- scheelite gadolinium vanadate: DFT (r2SCAN) specific heat c at T = 300 K 0.415 kJ/(kg K)
- Li2PdO2 (Immm): hybrid DFT (HSE06) calculated minimum direct energy gap 3.73 eV, calculated energy gap including spin-orbit interaction 3.20 eV
- tetragonal ThBiTe (P4/nmm, No. 129): r²SCAN+rVV10 number of 6s electrons per bismuth atom in filled states 1.7, occupied Bi 6s band centre relative to E_F -11.39 eV, number of 6p electrons per bismuth atom in filled states 3.2, occupied Bi 6p band centre relative to E_F -3.29 eV, number of 6d electrons per thorium atom in filled states 2.6, number of 5f electrons per thorium atom in filled states 0.6
- triclinic Re2Pr3O9 (P-1, No. 2): mBJ (remark: 4f levels left out) calculated mBJ band gap indirectness (E_dir − E_g) 0.10 eV
- LaAgIn2 (Cmcm): DFT (r2SCAN) mean atomic volume 25.2 A^3/atom
- A15 HgZr3: PET-OMAD-S (machine-learned potential) incompressibility 109 GPa
- rhombohedral TaFe2Ca2N5 (R-3m, No. 166): DFT (r2SCAN) mean atomic volume 11.1 A^3/atom
- CuMgInTe3 (Cm), electrons: HSE06+SOC largest ratio of power factor to scattering time at 300 K 4.9 ×10¹⁰ W/(m K² s), largest ratio of power factor to scattering time at 600 K 16 ×10¹⁰ W/(m K² s), largest ratio of power factor to scattering time at 900 K 30 ×10¹⁰ W/(m K² s)